First-principles data

Ba2 Sn3 Zn6 in P31m, cesium-on-barium substitution, 1 in 6
functional: r2SCAN
lattice constant a: 8.275 Å
lattice constant c: 4.648 Å
mean distance from the doped site to its 15 nearest neighbours: 3.699 Å
change in volume per atom: 1.890 %

Pd1 Se1 Te1 in P3m1, start: r²SCAN
functional: G0W0 from r2SCAN
quasiparticle weight Z at the Fermi level by G0W0 from r2SCAN: 0.73
narrowing of the bands at the Fermi level by G0W0 from r2SCAN: -5 %
occupied bandwidth by G0W0 from r2SCAN: 6.50 eV

I41/amd Sn(100) on P-43m Cu3TaSe4(110)
functional: r2SCAN+rVV10
shortest distance across: 2.66 Å
interface dipole: -0.25 eV

Ac1 Au1 H1 Sb1 in P3m1
functional: r2SCAN
nearest neighbours (Au–H): 1.79 Å
nearest neighbours (Ac–H): 2.69 Å
nearest neighbours (Au–Sb): 2.77 Å

Ca2 Mg1 Sb2 in Cmc2_1
functional: r2SCAN
remark: signs depend on the cell's orientation
second-harmonic coefficient (d32): -15.5 pm/V
second-harmonic coefficient (d31): 15.3 pm/V
second-harmonic coefficient (d33): -6.23 pm/V

In1 S2 Y1 in R3m
functional: r2SCAN
shear modulus (Hill average): 18.88 GPa
Young's modulus (Hill average): 48.51 GPa
elastic constant C11: 76.28 GPa
elastic constant C12: 24.38 GPa
elastic constant C13: 18.06 GPa
elastic constant C33: 66.72 GPa

perovskite YGaO3, missing yttrium atom
functional: r2SCAN with HSE06 band edges
unpaired electrons (charge +3): 0.00
unpaired electrons (charge +1): 0.00
unpaired electrons (charge -2): 1
unpaired electrons (charge -3): 0.00

Bi2 Cd2 K1 in P4/nmm
functional: r2SCAN+rVV10
net moment: 0.00 μB/atom

titanium diphosphide in Pnma
functional: r2SCAN
resistivity times mean free path along worst axis: 73.4 ×10⁻¹⁶ Ω m²

In5 Sb3 Sn1 Te1 in P1, -3.6% uniaxial strain along [010], other dimensions held
functional: PET-OMat-S (machine-learned potential)
lowest optical phonon at the zone centre (negative if imaginary): 40.00 cm⁻¹

As1 Sr2 Zn1 in Amm2
functional: r2SCAN+rVV10
permittivity at 633 nm (ε1): 13
permittivity at 633 nm (ε2): 10

O1 Sr2 Te1 in P4/nmm, positive charge carriers (holes)
functional: HSE06 + SOC
Seebeck coefficient at 900 K (doping 1e+18 per cm³): 680 μV/K
Seebeck coefficient at 900 K (doping 1e+19 per cm³): 482 μV/K
Seebeck coefficient at 900 K (doping 1e+20 per cm³): 286 μV/K
Seebeck coefficient at 900 K (doping 1e+21 per cm³): 120 μV/K